Formula, Symmetry, Theory, Result
In3GeO6, Cmc2_1, r2SCAN, unit cell volume 517.6 Å³; number of formula units Z 4
Mn4Si3Sb5, P-4m2, PBE, conventional cell volume 212.8 Å³; number of formula units Z 1